Simulation summary

At the HSE06 level, ZrRuCoAl in F-43m (remark: doubtful: the cell isn't fully relaxed) shows a unit cell volume of 230.2 Å³ and a number of formula units Z of 4.
According to PET-OMat-S (machine-learned potential), D019 Ti3Sn has a unit cell volume of 144.3 Å³ and a number of formula units Z of 2.
At the GGA-PBEsol level, SrTaNO2 in P4mm shows a unit cell volume (5 atoms) of 66.29 Å³.
According to r2SCAN+rVV10, hexagonal TiMoSe2Te2 in P-6m2, #187 has a unit cell volume (Z = 1) of 143.6 Å³.
At the HSE06 level, Cs2K2CdAsP in R3m shows a unit cell volume (hexagonal axes, 21 atoms) of 899.4 Å³.
According to vdW-DF2, orthorhombic Sr2IrRhIn4 in Amm2, #38 (remark: doubtful: it relaxed to a cell whose proportions differ from the given one's by over 8%) has a unit cell volume of 430.1 Å³ and a number of atoms in the cell of 16.
According to r²SCAN, monoclinic VCrGe2 in P21, #4 has a unit cell volume of 230.9 Å³ and a number of atoms in the cell of 16.
At the GGA-PBEsol level, tetragonal Cu2AuIn in P4/mmm, #123 shows a unit cell volume (Z = 1) of 60.15 Å³ and a volume per atom of 15.04 Å³.